First-principles data

Compound, Space group, Method, Result
Ag2ScAlTe4, I-4, r2SCAN+rVV10, effective mass of conduction electrons within the a–b plane 1.2 m_e; electron effective mass along [001] 0.58 m_e
Bi2CaBa2, "Cmc2_1, #36", r2SCAN+rVV10, electron mass parallel to the a-axis 0.21 m_e; electron effective mass along [001] 0.65 m_e; effective mass of electrons along the crystallographic b axis 0.72 m_e